Simulation summary

With r2SCAN0, we obtain for Ge2BiSbTe5 in Cm a unit cell volume of 586.1 Å³ and a number of formula units Z of 2.
Calculations on triclinic Al<sub>3</sub>Sc<sub>2</sub>CuO<sub>8</sub> in P1, No. 1 with PBE yield a unit cell volume of 152.8 Å³ and a number of formula units Z of 1.
Calculations on orthorhombic CuYLaSi<sub>3</sub> in Fmmm, No. 69 with r²SCAN yield a unit cell volume of 964.3 Å³ and a number of formula units Z of 8.
Calculations on orthorhombic BAl<sub>3</sub>Sb<sub>2</sub>As<sub>2</sub> in Amm2, No. 38 with PBE+D4 yield a unit cell volume (Z = 2) of 371.9 Å³.
With HSE06, we obtain for tetragonal Zn<sub>4</sub>S<sub>3</sub>Se in P-4m2, No. 115 a unit cell volume (8 atoms) of 165.8 Å³.
With MACE-MPA-0 (machine-learned potential), we obtain for orthorhombic Cu<sub>2</sub>NiCo in Pmm2, No. 25 a unit cell volume of 91.27 Å³ and a number of atoms in the cell of 8.
Calculations on monoclinic AlCuSeS in Cc, No. 9 with HSE06 yield a unit cell volume (16 atoms) of 323.7 Å³ and a volume per atom of 20.23 Å³.
With r2SCAN+rVV10, we obtain for rhombohedral RbI<sub>2</sub>Cl in R3m, No. 160 a unit cell volume (hexagonal axes) of 461.4 Å³, a number of formula units Z of 3 and a volume per atom of 38.45 Å³.